Within r²SCAN, TiSnO4 (titanium tin oxide) (Pc) (window: 120 400) is found to have a frequency of the most intense Raman mode in the 120–400 cm⁻¹ range of 275 cm⁻¹, a differential Raman cross-section per unit volume of the most intense peak between 120 and 400 cm⁻¹ of 678.5 10⁻⁹ per cm and steradian, a Raman efficiency summed over all non-longitudinal modes between 120 and 400 cm⁻¹ of 2740.6 10⁻⁹ per cm and steradian, a Raman peak area ratio A(strongest, 120–400 cm⁻¹)/A(total above 50 cm⁻¹) for non-LO modes of 15 % and a frequency of the highest optical mode at q = 0 neglecting LO–TO splitting of 804 cm⁻¹.